| crystal | symmetry | system | theory | remark | result |
|---|---|---|---|---|---|
| potassium lanthanum tantalum oxide (KLa₂TaO₆) | C2/m | - | r2SCAN meta-GGA | - | RMS atomic displacement (Ta, a axis, 298 K) 0.065 Å; rms vibrational amplitude of Ta in the b direction at 298 K 0.065 Å; square root of the c-axis mean-square displacement (MSD) of Ta at 298 K 0.062 Å; RMS atomic displacement (O, a axis, 298 K) 0.088 Å; rms vibrational amplitude of O in the b direction at 298 K 0.089 Å; square root of the c-axis mean-square displacement (MSD) of O at 298 K 0.095 Å |
| MnCrGeO₆ | P4₂nm | - | r²SCAN+U | - | m*_DOS (electrons) 19 m0; effective conduction band density of states (300 K) 2.1e+21 per cm³; energy offset of the next same-spin conduction band 0.00 eV; valence-band hole effective mass 7.8 m0; hole DOS effective mass 5.2 m0; effective density of states in the valence band at 300 K 3e+20 per cm³ |
| Sr2AlO3F | P4/nmm | at 600 K | r2SCAN meta-GGA | - | median MFP of heat-carrying phonons 6.7 nm; median vg of heat-carrying phonons 3.2 km s⁻¹; median lifetime of the phonons responsible for heat conduction 2.2 ps |
| ordered TiSb₀.₂₅As₀.₅P₀.₂₅ | P3̄m1 | - | r2SCAN meta-GGA | - | As 4s electron count per atom (filled states) 1.6; normalized first moment of the occupied As 4s projected density of states about EF -11.41 eV; As 4p electron count per atom (filled states) 3.9; normalized first moment of the occupied As 4p projected density of states about EF -3.45 eV; P 3p electron count per atom (filled states) 3.9; normalized first moment of the occupied P 3p projected density of states about EF -4.08 eV |
| Y2Ti4Si3N3 | C2/c | - | r2SCAN meta-GGA | - | V/N 13.9 Å3/atom |
| ordered Ga₀.₇₅Al₀.₂₅P₀.₂₅As₀.₇₅ | P3m1 | - | HSE06 hybrid DFT | - | lowest zone-center optical phonon frequency (negative if imaginary) 53.25 cm⁻¹ |
| LiPdPSe₄ | I4/mcm | - | r²SCAN shifted to the HSE06 gap | - | calculated blueshift of the absorption onset from the bandgap 0.67 eV; direct-transition absorption onset at α = 10 × 10⁴ cm⁻¹ 2.44 eV; coefficient of direct absorption for 589 nm light 0.30 per μm; ideal solar cell efficiency for a 0.5 μm thick absorber with direct absorption only 12.6 % |
| calcium indium gallium sulfide (Ca₂InGaS₅) | Cmc2₁ | - | r2SCAN meta-GGA | - | powder SHG coefficient 5.27 pm/V; maximum second-order NLO coefficient d for co-polarized fundamental and SH waves 9.43 pm/V; Miller's delta 0.048 pm/V |
| Au₆Zn₂In intermetallic | C2/m | - | r2SCAN meta-GGA | - | color coordinate L* 87; CIELAB a* 0.00; b* (CIELAB color) 3; CIELAB chroma C* 3 |
| BaTiTeO₆ | P312 | - | Boltzmann equation in r²SCAN | - | fraction of the phonon thermal conductivity carried by interband tunneling at 300 K (r2SCAN BTE) 3.48 %; max/min LTC anisotropy at 300 K (DFT-r2SCAN + BTE) 1.71; minimum principal component of κph(300 K) from the BTE at the r²SCAN level 3.42 W/(m K); average frequency-normalised phonon broadening at 300 K at the r2SCAN level 1.7 %; avg. lattice thermal conductivity (LTC) at 300 K with the r2SCAN meta-GGA 5.05 W/(m K) |
| ordered W₀.₅Mo₀.₅Ru₂Rh | Amm2 | - | r2SCAN meta-GGA | - | λ 0.380; electronic mean free path ℓ at 300 K 8.228 nm |
| Mg₂NBr | R3̄m | - | TASK | - | calculated band gap 4.08 eV |
| TaPt5Cu2 | I4/mmm | - | r2SCAN meta-GGA | - | elastic constant C11 352 GPa; elastic constant C12 178 GPa; elastic constant C13 207 GPa; elastic constant C33 277 GPa; elastic constant C44 116 GPa; elastic constant C66 120 GPa |
| a-In₂O₃ | - | fluorine at an interstitial site (Fᵢ), mean over sites | HSE06 hybrid DFT | this method missed its lab check; a learned potential made the glass; often inside a band | vertical (Franck–Condon) 0 → -1 transition level above the VBM 2.79 eV; vertical charge transition level below the CBM, charge 0 to -1 -0.69 eV |
| lanthanum scandium sulfide (La₃Sc₂S₇) | Cm | - | r2SCAN meta-GGA | - | V/N 23.4 Å3/atom |
| BaPdAs | P-6m2 | - | r²SCAN+rVV10 | - | spectral width of the indefinite-permittivity range 0.51 eV; avg. Im ε_inter for λ from 800 to 2500 nm 9.3 |